Computed values

monoclinic ZnC₂O₄N₄H₆ (Pc), conduction electrons | HSE06+SOC | S (300 K, doping 1e+18 cm⁻³) -591 uV/K | S (300 K, doping 1e+19 cm⁻³) -393 uV/K | S (300 K, doping 1e+20 cm⁻³) -201 uV/K | S (300 K, doping 1e+21 cm⁻³) -50 uV/K
K3Na2LiTeO6 (Cc), holes | r2SCAN+SOC (remark: The holes are so heavy that they may hop rather than move in bands, which the calculation assumes) | S (300 K, doping 1e+18 cm⁻³) 752 uV/K | S (300 K, doping 1e+19 cm⁻³) 553 uV/K | S (300 K, doping 1e+20 cm⁻³) 356 uV/K | S (300 K, doping 1e+21 cm⁻³) 164 uV/K
Ag2BeSiS4 (I-4), holes | HSE06+SOC | S (300 K, doping 1e+18 cm⁻³) 636 uV/K | S (300 K, doping 1e+19 cm⁻³) 439 uV/K | S (300 K, doping 1e+20 cm⁻³) 252 uV/K | S (300 K, doping 1e+21 cm⁻³) 121 uV/K
layered double perovskite Cs₄CdSb₂Cl₁₂, hole transport | r2SCAN+SOC | S (300 K, doping 1e+18 cm⁻³) 651 uV/K | S (300 K, doping 1e+19 cm⁻³) 453 uV/K | S (300 K, doping 1e+20 cm⁻³) 255 uV/K | S (300 K, doping 1e+21 cm⁻³) 57 uV/K
LiLa2VO6 (P-1), electrons | HSE06+SOC (remark: The electrons are so heavy that they may hop rather than move in bands, which the calculation assumes) | S (300 K, doping 1e+18 cm⁻³) -776 uV/K | S (300 K, doping 1e+19 cm⁻³) -578 uV/K | S (300 K, doping 1e+20 cm⁻³) -379 uV/K | S (300 K, doping 1e+21 cm⁻³) -180 uV/K
tetragonal Sr₄BiNTe (I4mm), hole transport | r2SCAN+SOC (remark: The undoped crystal's own electrons and holes change the coefficient by 10 μV/K or more up to 10¹⁸ per cm³ at 900 K, and the second set's often at heavier doping and lower temperature too. Those values hang on the gap, and on giving electrons and holes the same relaxation time. r2SCAN usually makes a gap too narrow. HSE06 gives these bands a gap of 0.94 eV) | S (300 K, doping 1e+18 cm⁻³) 410 uV/K | S (300 K, doping 1e+19 cm⁻³) 222 uV/K | S (300 K, doping 1e+20 cm⁻³) 91 uV/K | S (300 K, doping 1e+21 cm⁻³) 35 uV/K
orthorhombic CaIrIn₄ intermetallic (Pmma), hole transport | HSE06+SOC | S (300 K, doping 1e+18 cm⁻³) 1 uV/K | S (300 K, doping 1e+19 cm⁻³) 1 uV/K | S (300 K, doping 1e+20 cm⁻³) 1 uV/K | S (300 K, doping 1e+21 cm⁻³) -1 uV/K
rhombohedral SrAg₄Sb₂ (strontium silver antimonide) (R3̄m), conduction electrons | HSE06+SOC | S (300 K, doping 1e+18 cm⁻³) -15 uV/K | S (300 K, doping 1e+19 cm⁻³) -15 uV/K | S (300 K, doping 1e+20 cm⁻³) -16 uV/K | S (300 K, doping 1e+21 cm⁻³) -18 uV/K
monoclinic LiNb₃O₈ (lithium niobium oxide) (P2₁/c), hole transport | r2SCAN+SOC (remark: The holes are so heavy that they may hop rather than move in bands, which the calculation assumes) | S (300 K, doping 1e+18 cm⁻³) 685 uV/K | S (300 K, doping 1e+19 cm⁻³) 487 uV/K | S (300 K, doping 1e+20 cm⁻³) 292 uV/K
orthorhombic PdS₂ (Pbca), hole transport | HSE06+SOC | S (300 K, doping 1e+18 cm⁻³) 497 uV/K | S (300 K, doping 1e+19 cm⁻³) 301 uV/K | S (300 K, doping 1e+20 cm⁻³) 124 uV/K | S (300 K, doping 1e+21 cm⁻³) 28 uV/K
orthorhombic Ca₂HfS₄ (calcium hafnium sulfide) (Cmmm), conduction electrons | HSE06+SOC | S (300 K, doping 1e+18 cm⁻³) -468 uV/K | S (300 K, doping 1e+19 cm⁻³) -275 uV/K | S (300 K, doping 1e+20 cm⁻³) -122 uV/K | S (300 K, doping 1e+21 cm⁻³) -48 uV/K
Ag2SnF6 (P42/mnm), electrons | r2SCAN+SOC | S (300 K, doping 1e+18 cm⁻³) -406 uV/K | S (300 K, doping 1e+19 cm⁻³) -215 uV/K | S (300 K, doping 1e+20 cm⁻³) -69 uV/K
triclinic BiCuW₂O₈ (bismuth copper tungsten oxide) (P1̄), hole transport | HSE06+SOC | S (300 K, doping 1e+18 cm⁻³) 697 uV/K | S (300 K, doping 1e+19 cm⁻³) 498 uV/K | S (300 K, doping 1e+20 cm⁻³) 301 uV/K | S (300 K, doping 1e+21 cm⁻³) 112 uV/K
thenardite-type Cd₂SiO₄, conduction electrons | r2SCAN+SOC | S (300 K, doping 1e+18 cm⁻³) -346 uV/K | S (300 K, doping 1e+19 cm⁻³) -162 uV/K | S (300 K, doping 1e+20 cm⁻³) -45 uV/K
triclinic C₁₂H₁₀Cl₂HgN₂O₄ (P1̄), conduction electrons | HSE06+SOC (remark: The electrons are so heavy that they may hop rather than move in bands, which the calculation assumes) | S (300 K, doping 1e+18 cm⁻³) -649 uV/K | S (300 K, doping 1e+19 cm⁻³) -450 uV/K | S (300 K, doping 1e+20 cm⁻³) -253 uV/K | S (300 K, doping 1e+21 cm⁻³) -77 uV/K
monoclinic Cd₂Sn₂Sb₃P (C2), conduction electrons | r2SCAN+SOC (remark: The undoped crystal's own electrons and holes change the coefficient by 10 μV/K or more up to 10¹⁸ per cm³ at 600 K and up to 10¹⁹ at 900 K, and the second set's often at heavier doping and lower temperature too. Those values hang on the gap, and on giving electrons and holes the same relaxation time. r2SCAN usually makes a gap too narrow. HSE06 gives these bands a gap of 0.26 eV) | S (300 K, doping 1e+18 cm⁻³) -85 uV/K | S (300 K, doping 1e+19 cm⁻³) -42 uV/K